Simulation summary

Within r²SCAN, La11Ru3C18 (R-3) is found to have a principal component of the electric field gradient at the ruthenium site of 14.7 ×10²¹ V/m², an EFG asymmetry (Ru) of 0.26, a Ru quadrupolar coupling magnitude of 163 MHz and a highest NQR transition frequency for Ru of 48.3 MHz. Within HSE06 + spin-orbit coupling, holes in monoclinic Ag$_2$HfAs$_2$O$_6$ (C2/m, No. 12) is found to have a Seebeck coefficient (1e+18 cm⁻³ doping, 900 K) of 650 μV/K, a Seebeck coefficient (1e+19 cm⁻³ doping, 900 K) of 452 μV/K, a Seebeck coefficient (1e+20 cm⁻³ doping, 900 K) of 260 μV/K and a Seebeck coefficient (1e+21 cm⁻³ doping, 900 K) of 104 μV/K.